Computed values

[HSE06 + SOC] Rb2Si2O5 (rubidium disilicate) in No. 15, conduction electrons: thermoelectric power (TEP) at 300 K with doping of 1e+18 per cubic centimetre = -397 μV K⁻¹, thermoelectric power (TEP) at 300 K with doping of 1e+19 per cubic centimetre = -208 μV K⁻¹
[HSE06 + SOC] Ag2InBSe4 in I-4, electrons: thermoelectric power (TEP) at 300 K with doping of 1e+18 per cubic centimetre = -238 μV K⁻¹, thermoelectric power (TEP) at 300 K with doping of 1e+19 per cubic centimetre = -85 μV K⁻¹, thermoelectric power (TEP) at 300 K with doping of 1e+20 per cubic centimetre = -23 μV K⁻¹
[HSE06 + SOC] AlN (aluminum nitride) in No. 160, free holes: thermoelectric power (TEP) at 300 K with doping of 1e+18 per cubic centimetre = 615 μV K⁻¹, thermoelectric power (TEP) at 300 K with doping of 1e+19 per cubic centimetre = 418 μV K⁻¹, thermoelectric power (TEP) at 300 K with doping of 1e+20 per cubic centimetre = 238 μV K⁻¹, thermoelectric power (TEP) at 300 K with doping of 1e+21 per cubic centimetre = 113 μV K⁻¹
[r2SCAN + SOC] SrZrN2 in R-3m, electrons (remark: The undoped crystal's own electrons and holes change the coefficient by 10 μV/K or more up to 10¹⁸ per cm³ at 600 K and up to 10¹⁹ at 900 K, and the second set's often at heavier doping and lower temperature too. Those values hang on the gap, and on giving electrons and holes the same relaxation time. r2SCAN usually makes a gap too narrow. HSE06 gives these bands a gap of 1.15 eV): thermoelectric power (TEP) at 300 K with doping of 1e+18 per cubic centimetre = -461 μV K⁻¹, thermoelectric power (TEP) at 300 K with doping of 1e+19 per cubic centimetre = -267 μV K⁻¹, thermoelectric power (TEP) at 300 K with doping of 1e+20 per cubic centimetre = -102 μV K⁻¹, thermoelectric power (TEP) at 300 K with doping of 1e+21 per cubic centimetre = -26 μV K⁻¹
[r2SCAN + SOC] Pd5InP in No. 123, conduction electrons (remark: The undoped crystal's own electrons and holes change the coefficient by 10 μV/K or more up to 10²¹ per cm³ at 300 K, up to 10²¹ at 600 K and up to 10²¹ at 900 K, and the second set's often at heavier doping and lower temperature too. Those values hang on the overlap, and on giving electrons and holes the same relaxation time. r2SCAN can close a real gap): thermoelectric power (TEP) at 300 K with doping of 1e+18 per cubic centimetre = -1 μV K⁻¹, thermoelectric power (TEP) at 300 K with doping of 1e+19 per cubic centimetre = -1 μV K⁻¹, thermoelectric power (TEP) at 300 K with doping of 1e+20 per cubic centimetre = -1 μV K⁻¹, thermoelectric power (TEP) at 300 K with doping of 1e+21 per cubic centimetre = -2 μV K⁻¹
[r2SCAN + SOC] Zr2Pd2InBi in I-42d, electrons (remark: The undoped crystal's own electrons and holes change the coefficient by 10 μV/K or more up to 10¹⁹ per cm³ at 600 K and up to 10²⁰ at 900 K, and the second set's often at heavier doping and lower temperature too. Those values hang on the gap, and on giving electrons and holes the same relaxation time. HSE06 gives these bands a gap of 0.56 eV): thermoelectric power (TEP) at 300 K with doping of 1e+18 per cubic centimetre = -568 μV K⁻¹, thermoelectric power (TEP) at 300 K with doping of 1e+19 per cubic centimetre = -371 μV K⁻¹, thermoelectric power (TEP) at 300 K with doping of 1e+20 per cubic centimetre = -181 μV K⁻¹, thermoelectric power (TEP) at 300 K with doping of 1e+21 per cubic centimetre = -44 μV K⁻¹
[r2SCAN + SOC] Sc2SiO5 in I41/amd, electrons: thermoelectric power (TEP) at 300 K with doping of 1e+18 per cubic centimetre = -465 μV K⁻¹, thermoelectric power (TEP) at 300 K with doping of 1e+19 per cubic centimetre = -271 μV K⁻¹, thermoelectric power (TEP) at 300 K with doping of 1e+20 per cubic centimetre = -104 μV K⁻¹, thermoelectric power (TEP) at 300 K with doping of 1e+21 per cubic centimetre = -26 μV K⁻¹
[HSE06 + SOC] BaMgS2 in No. 59, conduction electrons: thermoelectric power (TEP) at 300 K with doping of 1e+18 per cubic centimetre = -407 μV K⁻¹, thermoelectric power (TEP) at 300 K with doping of 1e+19 per cubic centimetre = -216 μV K⁻¹, thermoelectric power (TEP) at 300 K with doping of 1e+20 per cubic centimetre = -69 μV K⁻¹
[r2SCAN + SOC] CdBeTe2 in No. 8, free holes: thermoelectric power (TEP) at 300 K with doping of 1e+18 per cubic centimetre = 380 μV K⁻¹, thermoelectric power (TEP) at 300 K with doping of 1e+19 per cubic centimetre = 198 μV K⁻¹, thermoelectric power (TEP) at 300 K with doping of 1e+20 per cubic centimetre = 77 μV K⁻¹, thermoelectric power (TEP) at 300 K with doping of 1e+21 per cubic centimetre = 35 μV K⁻¹
[HSE06 + SOC] Ba2CaWO6 (barium calcium tungstate) in No. 87, conduction electrons: thermoelectric power (TEP) at 300 K with doping of 1e+18 per cubic centimetre = -582 μV K⁻¹, thermoelectric power (TEP) at 300 K with doping of 1e+19 per cubic centimetre = -385 μV K⁻¹, thermoelectric power (TEP) at 300 K with doping of 1e+20 per cubic centimetre = -201 μV K⁻¹, thermoelectric power (TEP) at 300 K with doping of 1e+21 per cubic centimetre = -69 μV K⁻¹
[HSE06 + SOC] Sr4SnO6 in No. 167, free holes (remark: The holes are so heavy that they may hop rather than move in bands, which the calculation assumes): thermoelectric power (TEP) at 300 K with doping of 1e+18 per cubic centimetre = 813 μV K⁻¹, thermoelectric power (TEP) at 300 K with doping of 1e+19 per cubic centimetre = 615 μV K⁻¹, thermoelectric power (TEP) at 300 K with doping of 1e+20 per cubic centimetre = 417 μV K⁻¹, thermoelectric power (TEP) at 300 K with doping of 1e+21 per cubic centimetre = 220 μV K⁻¹
[HSE06 + SOC] Sr2Cu2ZrS5 in No. 12, conduction electrons: thermoelectric power (TEP) at 300 K with doping of 1e+18 per cubic centimetre = -459 μV K⁻¹, thermoelectric power (TEP) at 300 K with doping of 1e+19 per cubic centimetre = -266 μV K⁻¹, thermoelectric power (TEP) at 300 K with doping of 1e+20 per cubic centimetre = -110 μV K⁻¹, thermoelectric power (TEP) at 300 K with doping of 1e+21 per cubic centimetre = -31 μV K⁻¹
[r2SCAN + SOC] Rb2GeS3 in No. 12, conduction electrons: thermoelectric power (TEP) at 300 K with doping of 1e+18 per cubic centimetre = -525 μV K⁻¹, thermoelectric power (TEP) at 300 K with doping of 1e+19 per cubic centimetre = -329 μV K⁻¹, thermoelectric power (TEP) at 300 K with doping of 1e+20 per cubic centimetre = -151 μV K⁻¹, thermoelectric power (TEP) at 300 K with doping of 1e+21 per cubic centimetre = -42 μV K⁻¹
[HSE06 + SOC] SrAl2O4 in Ama2, electrons: thermoelectric power (TEP) at 300 K with doping of 1e+18 per cubic centimetre = -390 μV K⁻¹, thermoelectric power (TEP) at 300 K with doping of 1e+19 per cubic centimetre = -201 μV K⁻¹, thermoelectric power (TEP) at 300 K with doping of 1e+20 per cubic centimetre = -62 μV K⁻¹
[HSE06 + SOC] Ac2O3 (actinium oxide) in No. 164, free holes: thermoelectric power (TEP) at 300 K with doping of 1e+18 per cubic centimetre = 740 μV K⁻¹, thermoelectric power (TEP) at 300 K with doping of 1e+19 per cubic centimetre = 542 μV K⁻¹, thermoelectric power (TEP) at 300 K with doping of 1e+20 per cubic centimetre = 345 μV K⁻¹, thermoelectric power (TEP) at 300 K with doping of 1e+21 per cubic centimetre = 157 μV K⁻¹
[HSE06 + SOC] ordered Mg0.5Cd0.5S in No. 156, conduction electrons: thermoelectric power (TEP) at 300 K with doping of 1e+18 per cubic centimetre = -302 μV K⁻¹, thermoelectric power (TEP) at 300 K with doping of 1e+19 per cubic centimetre = -127 μV K⁻¹, thermoelectric power (TEP) at 300 K with doping of 1e+20 per cubic centimetre = -33 μV K⁻¹
[r2SCAN + SOC] Ba2SrBN3 in No. 123, conduction electrons (remark: The undoped crystal's own electrons and holes change the coefficient by 10 μV/K or more up to 10¹⁸ per cm³ at 900 K, and the second set's often at heavier doping and lower temperature too. Those values hang on the gap, and on giving electrons and holes the same relaxation time. r2SCAN usually makes a gap too narrow): thermoelectric power (TEP) at 300 K with doping of 1e+18 per cubic centimetre = -412 μV K⁻¹, thermoelectric power (TEP) at 300 K with doping of 1e+19 per cubic centimetre = -220 μV K⁻¹, thermoelectric power (TEP) at 300 K with doping of 1e+20 per cubic centimetre = -73 μV K⁻¹, thermoelectric power (TEP) at 300 K with doping of 1e+21 per cubic centimetre = -46 μV K⁻¹
[r2SCAN + SOC] BaSr3Sb2O in No. 107, conduction electrons (remark: The undoped crystal's own electrons and holes change the coefficient by 10 μV/K or more up to 10¹⁸ per cm³ at 900 K, and the second set's often at heavier doping and lower temperature too. Those values hang on the gap, and on giving electrons and holes the same relaxation time. r2SCAN usually makes a gap too narrow. HSE06 gives these bands a gap of 1.13 eV): thermoelectric power (TEP) at 300 K with doping of 1e+18 per cubic centimetre = -339 μV K⁻¹, thermoelectric power (TEP) at 300 K with doping of 1e+19 per cubic centimetre = -157 μV K⁻¹, thermoelectric power (TEP) at 300 K with doping of 1e+20 per cubic centimetre = -46 μV K⁻¹
[HSE06 + SOC] CoSbP in No. 14, conduction electrons: thermoelectric power (TEP) at 300 K with doping of 1e+18 per cubic centimetre = -475 μV K⁻¹, thermoelectric power (TEP) at 300 K with doping of 1e+19 per cubic centimetre = -299 μV K⁻¹, thermoelectric power (TEP) at 300 K with doping of 1e+20 per cubic centimetre = -126 μV K⁻¹, thermoelectric power (TEP) at 300 K with doping of 1e+21 per cubic centimetre = -81 μV K⁻¹
[HSE06 + SOC] MgSc2HfN4 in No. 10, conduction electrons: thermoelectric power (TEP) at 300 K with doping of 1e+18 per cubic centimetre = -384 μV K⁻¹, thermoelectric power (TEP) at 300 K with doping of 1e+19 per cubic centimetre = -196 μV K⁻¹, thermoelectric power (TEP) at 300 K with doping of 1e+20 per cubic centimetre = -62 μV K⁻¹
[r2SCAN + SOC] PdPtS2 in No. 47, free holes (remark: The undoped crystal's own electrons and holes change the coefficient by 10 μV/K or more up to 10¹⁹ per cm³ at 300 K, up to 10²⁰ at 600 K and up to 10²⁰ at 900 K, and the second set's often at heavier doping and lower temperature too. Those values hang on the gap, and on giving electrons and holes the same relaxation time. r2SCAN usually makes a gap too narrow. HSE06 gives these bands a gap of 0.96 eV): thermoelectric power (TEP) at 300 K with doping of 1e+18 per cubic centimetre = 204 μV K⁻¹, thermoelectric power (TEP) at 300 K with doping of 1e+19 per cubic centimetre = 324 μV K⁻¹, thermoelectric power (TEP) at 300 K with doping of 1e+20 per cubic centimetre = 190 μV K⁻¹, thermoelectric power (TEP) at 300 K with doping of 1e+21 per cubic centimetre = 95 μV K⁻¹
[r2SCAN + SOC] HoAgPb in No. 186, free holes (remark: The undoped crystal's own electrons and holes change the coefficient by 10 μV/K or more up to 10²⁰ per cm³ at 300 K, up to 10²¹ at 600 K and up to 10²¹ at 900 K, and the second set's often at heavier doping and lower temperature too. Those values, of which some even have their sign reversed, hang on the overlap, and on giving electrons and holes the same relaxation time. r2SCAN can close a real gap): thermoelectric power (TEP) at 300 K with doping of 1e+18 per cubic centimetre = -15 μV K⁻¹, thermoelectric power (TEP) at 300 K with doping of 1e+19 per cubic centimetre = -15 μV K⁻¹, thermoelectric power (TEP) at 300 K with doping of 1e+20 per cubic centimetre = -15 μV K⁻¹, thermoelectric power (TEP) at 300 K with doping of 1e+21 per cubic centimetre = 10 μV K⁻¹
[HSE06 + SOC] orthorhombic-I hafnium oxide, conduction electrons: thermoelectric power (TEP) at 300 K with doping of 1e+18 per cubic centimetre = -639 μV K⁻¹, thermoelectric power (TEP) at 300 K with doping of 1e+19 per cubic centimetre = -441 μV K⁻¹, thermoelectric power (TEP) at 300 K with doping of 1e+20 per cubic centimetre = -246 μV K⁻¹, thermoelectric power (TEP) at 300 K with doping of 1e+21 per cubic centimetre = -80 μV K⁻¹
[r2SCAN + SOC] Bi(SO4)F in No. 12, free holes: thermoelectric power (TEP) at 300 K with doping of 1e+18 per cubic centimetre = 681 μV K⁻¹, thermoelectric power (TEP) at 300 K with doping of 1e+19 per cubic centimetre = 483 μV K⁻¹, thermoelectric power (TEP) at 300 K with doping of 1e+20 per cubic centimetre = 286 μV K⁻¹, thermoelectric power (TEP) at 300 K with doping of 1e+21 per cubic centimetre = 99 μV K⁻¹